First-principles data

According to DFT (PBEsol), Mg3N2 (P63/mmc, No. 194) (-1.5% biaxial strain in the (0001) plane) has a strain energy of 5.136 meV atom⁻¹ and an average in-plane stress (tensile positive) of -4.500 GPa.

According to r2SCAN+D3(BJ)-ATM, MgY2F8 (C2/m) (+3% uniaxial strain along [010]) has a strain energy of 6.749 meV atom⁻¹ and a longitudinal stress in uniaxial tension (+) or compression (−) of 5.541 GPa.

According to PET-OMAD-S (machine-learned potential), Ni3Pd3Sn2 (P21/m) (+1.5% shear strain between [001] and [010]) has a strain energy of 0.575 meV atom⁻¹ and a shearing stress (τ) of 0.872 GPa.

At the MACE-MPA-0 (machine-learned potential) level, Mn3S2Te2Zn (Pm, No. 6) (+2.4% shear strain between [001] and [010]) (remark: doubtful) shows a strain energy of 0.443 meV atom⁻¹ and a shearing stress (τ) of 0.224 GPa.

According to AM05+U, 15R-SZn (R3m, No. 160) (+0.8% biaxial strain in the (0001) plane) has a strain energy of 1.102 meV atom⁻¹ and an average in-plane stress (tensile positive) of 1.232 GPa.

At the DFT (PBEsol) level, Ga2O5Zn2 (R3m, No. 160) (+3% biaxial strain in the (10-10) plane, other dimensions held) (remark: doubtful: two programs disagree under PBEsol) shows a strain energy of 21.74 meV atom⁻¹.

According to rigid-ion Morse (force field), MgZnO2 (P-4m2) (+2% biaxial strain in the (001) plane) has a strain energy of 1.752 meV atom⁻¹ and an average in-plane stress (tensile positive) of 1.100 GPa.

According to MACE-MPA-0+D3(BJ) (machine-learned potential), BeMgSe3Zn (P3m1, No. 156) (+2.4% shear strain between [1-100] and [0001]) has a strain energy of 0.655 meV atom⁻¹ and a shearing stress (τ) of 0.390 GPa.